DFT results

* matlockite-type BaFI in P4/nmm: DFT-PBEsol unit-cell volume 166.4 Å³, number of formula units Z 2
* lanthanum aluminate (LaAlO3) in P3m1: DFT-PBE unit-cell volume (5 atoms) 69.03 Å³